{"compound": "In2Ti3Se6", "space_group": "P-1, triclinic", "method": "DFT-r2SCAN", "EFG Vzz (In) [×10²¹ V/m²]": -3.72, "EFG asymmetry parameter η at the In site": 0.35, "absolute value of eQV_zz/h at the indium nucleus [MHz]": 69.5, "frequency of the uppermost In NQR line [MHz]": 11.5}
{"compound": "NaCu3TiSe4", "space_group": "P-43m", "method": "DFT-r2SCAN", "EFG Vzz (Se) [×10²¹ V/m²]": -10.2, "EFG asymmetry parameter η at the Se site": 0.00}
{"compound": "KNa4GaO4", "space_group": "Pbca, orthorhombic", "method": "DFT-r2SCAN", "EFG Vzz (K) [×10²¹ V/m²]": -3.35, "EFG asymmetry parameter η at the K site": 0.96, "absolute value of eQV_zz/h at the potassium nucleus [MHz]": 4.89, "frequency of the uppermost K NQR line [MHz]": 2.80, "EFG Vzz (Ga) [×10²¹ V/m²]": -1.60, "EFG asymmetry parameter η at the Ga site": 0.32}
{"compound": "LaMnRuC2", "space_group": "I-4m2, tetragonal", "method": "DFT-r2SCAN", "EFG Vzz (La) [×10²¹ V/m²]": -14.3, "EFG asymmetry parameter η at the La site": 0.00, "absolute value of eQV_zz/h at the lanthanum nucleus [MHz]": 71.3, "frequency of the uppermost La NQR line [MHz]": 15.3, "EFG Vzz (Mn) [×10²¹ V/m²]": 5.95, "EFG asymmetry parameter η at the Mn site": 0.00}
{"compound": "NdSbTe", "space_group": "P4/nmm, tetragonal", "method": "r2SCAN+rVV10", "EFG Vzz (Sb) [×10²¹ V/m²]": -44.7, "EFG asymmetry parameter η at the Sb site": 0.00, "absolute value of eQV_zz/h at the antimony nucleus [MHz]": 587, "frequency of the uppermost Sb NQR line [MHz]": 176}
{"compound": "Y3MgSc3S8", "space_group": "R-3m", "method": "DFT-r2SCAN", "EFG Vzz (Sc) [×10²¹ V/m²]": 0.15, "EFG asymmetry parameter η at the Sc site": 0.44, "absolute value of eQV_zz/h at the scandium nucleus [MHz]": 0.790, "frequency of the uppermost Sc NQR line [MHz]": 0.166}
{"compound": "C20H18Br2O4", "space_group": "P-1, triclinic", "method": "r2SCAN+rVV10", "EFG Vzz (Br) [×10²¹ V/m²]": 72.2, "EFG asymmetry parameter η at the Br site": 0.03, "absolute value of eQV_zz/h at the bromine nucleus [MHz]": 539, "frequency of the uppermost Br NQR line [MHz]": 269}
{"compound": "Sc4AgInGa2", "space_group": "R-3m, rhombohedral", "method": "DFT-r2SCAN", "EFG Vzz (Ga) [×10²¹ V/m²]": 1.17, "EFG asymmetry parameter η at the Ga site": 0.00, "absolute value of eQV_zz/h at the gallium nucleus [MHz]": 4.86, "frequency of the uppermost Ga NQR line [MHz]": 2.43}
{"compound": "VNiPt", "space_group": "Pmmn, orthorhombic", "method": "DFT-r2SCAN", "EFG Vzz (V) [×10²¹ V/m²]": 1.24, "absolute value of eQV_zz/h at the vanadium nucleus [MHz]": 1.56, "frequency of the uppermost V NQR line [MHz]": 0.333, "EFG Vzz (Ni) [×10²¹ V/m²]": 1.94, "EFG asymmetry parameter η at the Ni site": 0.63}
{"compound": "V2RhPt5", "space_group": "Amm2, orthorhombic", "method": "DFT-r2SCAN", "EFG Vzz (Rh) [×10²¹ V/m²]": 3.53}
{"compound": "Mn2TaTe3", "space_group": "P21/m, monoclinic", "method": "r2SCAN+rVV10", "EFG Vzz (Ta) [×10²¹ V/m²]": -14.9, "EFG asymmetry parameter η at the Ta site": 0.02, "absolute value of eQV_zz/h at the tantalum nucleus [MHz]": 1140, "frequency of the uppermost Ta NQR line [MHz]": 244}
{"compound": "La2MgGa3Al4", "space_group": "P-4m2, tetragonal", "method": "DFT-r2SCAN", "EFG Vzz (La) [×10²¹ V/m²]": 5.40, "EFG asymmetry parameter η at the La site": 0.79, "absolute value of eQV_zz/h at the lanthanum nucleus [MHz]": 26.9, "frequency of the uppermost La NQR line [MHz]": 5.38, "EFG Vzz (Mg) [×10²¹ V/m²]": -1.71, "EFG asymmetry parameter η at the Mg site": 0.00}
{"compound": "NiPd(BO3)2", "space_group": "R-3, rhombohedral", "method": "r2SCAN+U", "EFG Vzz (Ni) [×10²¹ V/m²]": -0.53, "EFG asymmetry parameter η at the Ni site": 0.04, "absolute value of eQV_zz/h at the nickel nucleus [MHz]": 2.07, "frequency of the uppermost Ni NQR line [MHz]": 1.04, "EFG Vzz (B) [×10²¹ V/m²]": 2.71, "EFG asymmetry parameter η at the B site": 0.00}
{"compound": "Ba2CuGa7", "space_group": "P4mm, tetragonal", "method": "DFT-r2SCAN", "EFG Vzz (Cu) [×10²¹ V/m²]": -1.30, "EFG asymmetry parameter η at the Cu site": 0.00, "absolute value of eQV_zz/h at the copper nucleus [MHz]": 6.89, "frequency of the uppermost Cu NQR line [MHz]": 3.45}
{"compound": "Rb2Sn2Ge2O7", "space_group": "P-3m1, trigonal", "method": "DFT-r2SCAN", "EFG Vzz (Ge) [×10²¹ V/m²]": 7.21, "EFG asymmetry parameter η at the Ge site": 0.00, "absolute value of eQV_zz/h at the germanium nucleus [MHz]": 34.2, "frequency of the uppermost Ge NQR line [MHz]": 5.70}
{"compound": "ScTiC2", "space_group": "P63/mmc, hexagonal", "method": "DFT-r2SCAN", "EFG Vzz (Sc) [×10²¹ V/m²]": -0.85, "EFG asymmetry parameter η at the Sc site": 0.00, "absolute value of eQV_zz/h at the scandium nucleus [MHz]": 4.53, "frequency of the uppermost Sc NQR line [MHz]": 0.971, "EFG Vzz (Ti) [×10²¹ V/m²]": -3.14, "EFG asymmetry parameter η at the Ti site": 0.00}
{"compound": "Sr3Pd7Si2", "space_group": "R-3m, rhombohedral", "method": "DFT-r2SCAN", "EFG Vzz (Si) [×10²¹ V/m²]": -2.62, "EFG asymmetry parameter η at the Si site": 0.00}
{"compound": "Cu(H2PO2)2", "space_group": "P21/c", "method": "r2SCAN+rVV10", "EFG Vzz (Cu) [×10²¹ V/m²]": -14.3, "EFG asymmetry parameter η at the Cu site": 0.05, "absolute value of eQV_zz/h at the copper nucleus [MHz]": 76.1, "frequency of the uppermost Cu NQR line [MHz]": 38.0, "EFG Vzz (P) [×10²¹ V/m²]": -2.05, "EFG asymmetry parameter η at the P site": 0.71}
{"compound": "Sc2MnAlC", "space_group": "P4/mmm, tetragonal", "method": "DFT-r2SCAN", "EFG Vzz (C) [×10²¹ V/m²]": -0.10, "EFG asymmetry parameter η at the C site": 0.00}
{"compound": "C12H14AgN7O3", "space_group": "C2/c, monoclinic", "method": "r2SCAN+rVV10", "EFG Vzz (Ag) [×10²¹ V/m²]": -18.2, "EFG asymmetry parameter η at the Ag site": 0.67}
{"compound": "MgZr3Tc2", "space_group": "P4/mmm, tetragonal", "method": "DFT-r2SCAN", "EFG Vzz (Mg) [×10²¹ V/m²]": 0.08, "EFG asymmetry parameter η at the Mg site": 0.00, "absolute value of eQV_zz/h at the magnesium nucleus [MHz]": 0.386, "frequency of the uppermost Mg NQR line [MHz]": 0.116, "EFG Vzz (Tc) [×10²¹ V/m²]": 2.49, "EFG asymmetry parameter η at the Tc site": 0.00}
{"compound": "MgIrZnSi", "space_group": "P63mc, hexagonal", "method": "DFT-r2SCAN", "EFG Vzz (Mg) [×10²¹ V/m²]": -0.65, "EFG asymmetry parameter η at the Mg site": 0.00, "absolute value of eQV_zz/h at the magnesium nucleus [MHz]": 3.14, "frequency of the uppermost Mg NQR line [MHz]": 0.943, "EFG Vzz (Zn) [×10²¹ V/m²]": -2.12, "EFG asymmetry parameter η at the Zn site": 0.00}
{"compound": "Ca3Au7Si2", "space_group": "P2/m, monoclinic", "method": "DFT-r2SCAN", "EFG Vzz (Si) [×10²¹ V/m²]": 0.80, "EFG asymmetry parameter η at the Si site": 0.04}
{"compound": "HgFeO3", "space_group": "P21/m, monoclinic", "method": "r2SCAN+U+rVV10", "EFG Vzz (Fe) [×10²¹ V/m²]": -1.64, "EFG asymmetry parameter η at the Fe site": 0.49}